DFT results

## rhombohedral CuSbTe2 (space group R-3m, No. 166)
DFT (PBE) results
volume of the conventional unit cell (hexagonal axes): 310.2 Å³
number of formula units Z: 3